First-principles data

Ni5Fe3 in P2/m
functional: LDA
remark: another spin order may be lower
total spin moment per formula unit: 10.72 μB

Bi4Ni4Hf3 in P-43m
functional: r2SCAN
total spin moment per formula unit: 0.00 μB

CoCl2 in P-3m1
functional: HSEsol
remark: other calculations of this phase find no net moment
total spin moment per formula unit: 3.0 μB

HfSeI in P42/mmc
functional: r²SCAN+rVV10
total spin moment per formula unit: 0.00 μB

Au31Mn9 in P4/m
functional: r2SCAN
total spin moment per formula unit: 0.00 μB

Sn2PbO5 in Pbam
functional: r2SCAN
total spin moment per formula unit: 0.00 μB

YMn6Ge6 in P6/mmm
functional: r2SCAN
total spin moment per formula unit: 0.00 μB

U2Eu3O10 in C2/m
functional: r2SCAN
total spin moment per formula unit: 19.00 μB

Pt2CsGe2 in I4/mmm
functional: r²SCAN+rVV10
total spin moment per formula unit: 0.00 μB

CdCaRbF6 in Imma
functional: r2SCAN
total spin moment per formula unit: 0.00 μB

Ti3In2S6 in P-1
functional: r2SCAN
total spin moment per formula unit: 0.00 μB

NiBa3O4 in R-3c
functional: HLE16
total spin moment per formula unit: 2.0 μB

In2S3 in R-3c
functional: HSE06
total spin moment per formula unit: 0.00 μB

Cu3Cs2Se4 in Fmmm
functional: r2SCAN
total spin moment per formula unit: 0.00 μB

Bi2Zr3Te in Cmcm
functional: r2SCAN
total spin moment per formula unit: 0.00 μB

γ-molybdenum monocarbide in P-6m2
functional: r2SCAN
total spin moment per formula unit: 0.00 μB

Ba2KSb2O7 in I4/mmm
functional: r2SCAN
total spin moment per formula unit: 0.00 μB

RuCuSr2O6 in P2_1/m
functional: r2SCAN
total spin moment per formula unit: 0.00 μB

Al3Ni4Mg in R-3m
functional: r2SCAN
total spin moment per formula unit: 0.00 μB

Ni8PtCo2 in C2/m
functional: vdW-DF-C09
total spin moment per formula unit: 8.65 μB

VMoSe4 in P-6m2
functional: r2SCAN
total spin moment per formula unit: 1.00 μB

Ti3Si in Fm-3m
functional: AM05+SOC
remark: another spin order may be lower
total spin moment per formula unit: 1.30 μB

Pd8AgCs15I16Cl32 in Cm
functional: HSEsol
total spin moment per formula unit: 0.00 μB

P2O5 in C2/c
functional: PBE0
total spin moment per formula unit: 0.00 μB

NiPdBr6 in R-3
functional: PBEsol+SOC
remark: not the ground state
total spin moment per formula unit: 1.85 μB

SnRuLa in P4/nmm
functional: PBEsol
total spin moment per formula unit: 0.00 μB

EuSiN2 in P3m1
functional: PBE
remark: another spin order may be lower
total spin moment per formula unit: 6.93 μB

WFe2MgSr6O14 in P4/n
functional: r2SCAN
remark: the magnetic order is undecided
total spin moment per formula unit: 7.88 μB

VHfN2 in Pmmm
functional: PBE
total spin moment per formula unit: 0.00 μB

Li6BN3 in R-3c
functional: PBE
total spin moment per formula unit: 0.00 μB

Ga2BaGe2 in I4/mmm
functional: r2SCAN
total spin moment per formula unit: 0.00 μB

BeKAs in Cmcm
functional: HSE06
total spin moment per formula unit: 0.00 μB